Simulation summary

When Tl2TcCl4F2 [C2/m] is calculated with r2SCAN+rVV10, the distance to the convex hull is 30 meV/atom, the atomization energy per atom is 3.62 eV per atom, the D_calc is 5.63 g cm⁻³ and the formation energy with SOC is -1.534 eV per atom.